r2SCAN with HSE06 band edges run on La₄Si₂O₇S₃ [I4₁/amd], vanadium-for-lanthanum substitution, site 16h at 0 0.01 0.34 (remark: further charges may be stable) finished: (-/3-) charge transition level above the VBM = 3.62 eV, (-/3-) charge transition level below the CBM = 0.12 eV
r2SCAN meta-GGA run on Y₂ScHf₃N₆ (yttrium scandium hafnium nitride) [C2/m] finished: Vzz at the Y nucleus = -2.67 ×10²¹ V/m², EFG asymmetry (Y) = 0.29, Vzz at the Sc nucleus = -0.51 ×10²¹ V/m², EFG asymmetry (Sc) = 0.32, abs(CQ) for Sc = 2.70 MHz, highest NQR transition frequency for Sc = 0.573 MHz
r2SCAN+rVV10 run on KAgTiTe₃ (potassium silver titanium telluride) [P2₁/m] finished: Vzz at the K nucleus = -0.53 ×10²¹ V/m², EFG asymmetry (K) = 0.44, abs(CQ) for K = 0.778 MHz, highest NQR transition frequency for K = 0.402 MHz, Vzz at the Ag nucleus = -0.76 ×10²¹ V/m², EFG asymmetry (Ag) = 0.66
r2SCAN + spin-orbit coupling run on BiAlO3 [Pnma] finished: r2SCAN gap with SOC = 2.31 eV
r2SCAN+rVV10 run on Tl₂PuSnS₄ (thallium plutonium tin sulfide) [P2/m] finished: magnetic moment per atom = 0.00 μ_B/atom
r2SCAN+rVV10 run on C₆H₁₂O₆ [P2₁] finished: calculated direct gap Eg^dir = 6.14 eV
r2SCAN meta-GGA run on TiRh intermetallic [Cmcm] finished: L* (CIELAB colour) = 76, color coordinate a* = 4, b* coordinate in CIELAB colour space = -2, CIELAB chroma C* = 5
r2SCAN+SOC run on ZrAgAl intermetallic [P31m], neutral zirconium-on-aluminum antisite, 27-atom cell, from the pure elements (remark: doubtful: it includes the strain energy of another functional's geometry) finished: formation enthalpy = 2.22 eV
r2SCAN+U run on Cs₄In₃PuBr₁₂ (cesium indium plutonium bromide) [Im3̄m] finished: In 5s contribution to N(EF) in states per eV per In atom = 0.22, In 5p contribution to N(EF) in states per eV per In atom = 0.047, Pu 6d contribution to N(EF) in states per eV per Pu atom = 0.026, Pu 5f contribution to N(EF) in states per eV per Pu atom = 0.18, Br 4p contribution to N(EF) in states per eV per Br atom = 0.042
HSE06 hybrid DFT run on Ca₂BiInS₅ (calcium bismuth indium sulfide) [Cmc2₁] finished: enthalpy of formation = -1.25 eV/atom
r2SCAN meta-GGA run on YCu₂Au₄Al intermetallic [R3̄m] finished: ε1 at 633 nm = -14, imaginary permittivity ε″ at 633 nm = 11
r2SCAN meta-GGA run on Y₄Ru₃Ga intermetallic [P4/mmm] finished: unscreened intraband plasma energy = 4.95 eV, smallest principal Drude plasma energy ħω_p = 4.81 eV, lowest plasmon energy ħω_pl = 11.63 eV, −ε′/ε″ (633 nm) = 0.22, solar absorptance of an opaque sample = 42 %, luminous transmittance T_lum for a 10 nm thin film = 33 %
r2SCAN meta-GGA run on Ba2InGe2 [C2/m] finished: Im ε_inter at ħω = 3 eV = 14, Im ε_inter at ħω = 5 eV = 6.2
PBEsol + spin-orbit coupling run on ScZnSn intermetallic [P6₃/mmc] finished: ρ(300 K) = 23.0 micro-ohm cm
MACE-MPA-0 (machine-learned potential) run on BaMn₃As₃ (barium manganese arsenide) [P6₃/m] finished: enthalpy of formation = -0.53 eV/atom
r2SCAN+rVV10 run on amorphous Si₂₈.₄B₈O₅₃.₅N₁₀.₂ (remark: a learned potential made the glass) finished: harmonic phonon specific heat at 500 K = 1.01 J/g·K, harmonic phonon specific heat at 600 K = 1.08 J/g·K
r2SCAN meta-GGA run on SrAu₂Al₂ intermetallic [P4/nmm] finished: average Bader charge of Sr = 1.41 e, average Bader charge of Au = -2.25 e, average Bader charge of Al = 1.54 e
r2SCAN meta-GGA run on Er₇Au₂Te₂ (erbium gold telluride) [C2/m] finished: total ms (with SOC, excl. 4f) = 1.06 μB per formula unit
DFT-LDA run on indium monoarsenide [P6₃mc], on the lattice of InSb finished: lowest optical phonon frequency at Γ (imaginary shown as negative) = 48.22 cm^-1
r2SCAN meta-GGA run on Cu₂PdF₆ (copper palladium fluoride) [C2/c] finished: electron effective mass me* along the b direction = 4.0 m_e, effective mass of electrons at an angle of 7° to the normal of the (100) plane = 4.3 m_e, electron effective mass at 7° from the c axis = 16 m_e
LAK run on nickelous sulfate [Cmcm] (remark: in its own antiferromagnetic order) finished: magnetic moment per atom = 0.00 μ_B/atom
r2SCAN meta-GGA run on CaLa₂Si₂ (calcium lanthanum silicide) [P4/mbm] finished: product of resistivity and electron mean free path along the least favourable axis = 44.2 ×10⁻¹⁶ Ω m²
r2SCAN+rVV10 run on C₅H₇N₃OS [P1̄] finished: energy above hull (E_hull) = 234 meV/atom, cohesive energy = 4.56 eV/atom, crystallographic density Dx = 1.60 g/cm^3
r2SCAN meta-GGA run on film of LaGa₂ on diamond (111) finished: energy per unit interface area = 3.18 J/m2
r2SCAN+rVV10 with HSE06 band edges run on C8H12Br2O4 [P21/c], F on O's site, site 4e at 0.45 0.14 0.26 finished: zero-phonon line energy E_ZPL for capture of an electron by the defect with charge +1 = 3.37 eV, E_rel (e⁻ capture at q = +1) = 0.97 eV, mean phonon energy ħω for electron capture at q = +1 = 111 meV, classical electron capture barrier for charge state +1 = 1.50 eV, emission peak energy for radiative electron capture in charge state +1 = 2.41 eV, spectral width of the emission at T = 300 K (e⁻ capture, initial q = +1) = 0.78 eV
r2SCAN + spin-orbit coupling run on Zn(NH3)2Se4 [P21] (remark: The undoped crystal's own electrons and holes change the coefficient by 10 μV/K or more up to 10¹⁸ per cm³ at 900 K, and the second set's often at heavier doping and lower temperature too. Those values hang on the gap, and on giving electrons and holes the same relaxation time. r2SCAN usually makes a gap too narrow. HSE06 gives these bands a gap of 1.80 eV) finished: S_undoped(600 K) with DOS scattering = -960 μV/K, S_undoped(900 K) with DOS scattering = -702 μV/K
r2SCAN meta-GGA run on hafnium(IV) silicate [I4₁/amd], pair made of hydrogen at an interstitial site and an oxygen-site vacancy (remark: the atom fills the vacancy) finished: metastable (2+/+) charge transition level above the VBM = -0.28 eV, metastable (+/0) charge transition level above the VBM = 5.10 eV
r2SCAN+rVV10 with HSE06 band edges run on praseodymium oxide bromide [P4/nmm], hydrogen at an interstitial site (remark: 4f levels left out) finished: (+/-) charge transition level above the VBM = 3.66 eV, (+/-) charge transition level below the CBM = 1.87 eV
r2SCAN meta-GGA run on Pt₂Zn intermetallic [C2/m] finished: DOS at the Fermi level = 0.52 per eV per atom
r2SCAN + spin-orbit coupling run on tantalum(IV) chloride [C2/m], hole-type charge carriers (remark: The undoped crystal's own electrons and holes change the coefficient by 10 μV/K or more up to 10¹⁹ per cm³ at 900 K, and the second set's often at heavier doping and lower temperature too. Those values, of which some even have their sign reversed, hang on the gap, and on giving electrons and holes the same relaxation time. r2SCAN usually makes a gap too narrow. HSE06 gives these bands a gap of 2.09 eV; The holes are so heavy that they may hop rather than move in bands, which the calculation assumes) finished: (S²σ/τ)_max at T = 300 K = 0.93 ×10¹⁰ W/(m K² s), (S²σ/τ)_max at T = 600 K = 0.48 ×10¹⁰ W/(m K² s), (S²σ/τ)_max at T = 900 K = 0.32 ×10¹⁰ W/(m K² s)
HSE06 hybrid DFT run on KAl(NH₂)₄ [C222₁] finished: calculated Eg = 4.43 eV
r2SCAN meta-GGA run on Co3Ga4 [R-3m] finished: Co RMS displacement per axis at 298 K = 0.073 angstrom, Ga RMS displacement per axis at 298 K = 0.076 angstrom